{"compound": "Pd1 Sb2", "space_group": "Pnnm, no. 58", "method": "GGA-PBEsol", "lowest optical phonon at the zone centre (negative if imaginary) [cm⁻¹]": 69.38}
{"compound": "Cs2 F12 Pu3 Rb1", "space_group": "R3̄m, no. 166", "method": "r²SCAN shifted to the HSE06 gap", "onset of direct absorption at 1 per μm [eV]": 3.12, "calculated onset above band gap [eV]": 0.00, "onset of direct absorption at 10 per μm [eV]": 4.30, "direct absorption at 589 nm [per μm]": 0.00, "efficiency of an ideal solar cell 0.5 μm thick by direct absorption [%]": 1.9}
{"compound": "B4 W1", "space_group": "P6₃/mmc, no. 194", "method": "r²SCAN", "net moment [μB per atom]": 0.00}
{"compound": "Sc12Co6Pd", "space_group": "Im-3", "method": "r²SCAN", "elastic constant (C11) [GPa]": 90.5, "elastic constant (C12) [GPa]": 68.8, "elastic constant (C44) [GPa]": 35.0}
{"compound": "As1 Cu1 O1 Y1", "space_group": "P4/nmm, no. 129", "method": "r²SCAN", "interband ε2 (0.5 eV)": 17, "interband ε2 (0.75 eV)": 12, "interband ε2 (1 eV)": 11, "interband ε2 (1.25 eV)": 2.4, "interband ε2 (1.5 eV)": 1.0, "interband ε2 (2 eV)": 1.3}
{"compound": "Au1 Ba2 Ga2", "space_group": "C2/c, no. 15", "method": "r²SCAN", "field gradient Vzz (Ba) [×10²¹ V/m²]": 9.48, "field gradient's asymmetry (Ba)": 0.95, "quadrupole coupling size (Ba) [MHz]": 54.1, "highest NQR line (Ba) [MHz]": 30.8, "field gradient Vzz (Ga) [×10²¹ V/m²]": 4.19, "field gradient's asymmetry (Ga)": 0.83}
{"compound": "Au1 O2 Y1", "space_group": "R3̄m, no. 166", "method": "MACE-MPA-0 (machine-learned potential)", "shear modulus (Hill average) [GPa]": 33.92, "Young's modulus (Hill average) [GPa]": 92.84, "elastic constant C11 [GPa]": 175.5, "elastic constant C12 [GPa]": 79.04, "elastic constant C13 [GPa]": 83.16, "elastic constant C33 [GPa]": 226.4}
{"compound": "tetragonal Rb₂HgO₂(101)/monoclinic bismuth vanadate (110) heterojunction", "method": "r²SCAN+rVV10 with HSE06 band edges", "valence offset (film less substrate) [eV]": 0.491, "conduction offset (film less substrate) [eV]": 0.745}